Calculations on trigonal Tl$_2$PdAs$_2$Se$_6$ (space group P$\bar{3}$) with r²SCAN+rVV10 yield a volume of the unit cell of 286.4 Å³ and a number of formula units Z of 1.
With DFT (r2SCAN), we obtain for rhombohedral PrTiN$_2$ (space group R$\bar{3}$m) a unit-cell volume (hexagonal axes, Z = 3) of 154.3 Å³ and a volume per atom of 12.86 Å³.